First-principles data

At the r2SCAN level, W₀.₈Ni₀.₂ metallic glass (remark: a learned potential made the glass; some cells are partly ordered; this method failed its lab check) shows a total thermal conductivity (100 K) of 2.27 W/(m K), a total thermal conductivity (150 K) of 3.21 W/(m K), a total thermal conductivity (200 K) of 4.11 W/(m K), a total thermal conductivity (250 K) of 5.00 W/(m K), a total thermal conductivity (400 K) of 7.68 W/(m K) and a total thermal conductivity (500 K) of 9.51 W/(m K).
At the r2SCAN level, Ni₀.₅W₀.₅ metallic glass (remark: a learned potential made the glass; this method failed its lab check) shows a total thermal conductivity (600 K) of 11.4 W/(m K).
According to r2SCAN, W₀.₅Ir₀.₄Au₀.₁ metallic glass (remark: a learned potential made the glass; some cells are partly ordered; this method failed its lab check) has a total thermal conductivity (100 K) of 1.94 W/(m K), a total thermal conductivity (150 K) of 2.73 W/(m K), a total thermal conductivity (200 K) of 3.52 W/(m K), a total thermal conductivity (250 K) of 4.31 W/(m K), a total thermal conductivity (400 K) of 6.73 W/(m K) and a total thermal conductivity (500 K) of 8.39 W/(m K).